First-principles data

Q: What does DFT-PBE give for the (010) surface of CsNi4H2Se2 (space group Cmmm) (no spin)?
A: The specific surface energy is 0.18 J m⁻².

Q: What does DFT-PBE give for tetragonal BaRh2B2(001) surface (space group No. 139)?
A: The specific surface energy is 0.76 J m⁻².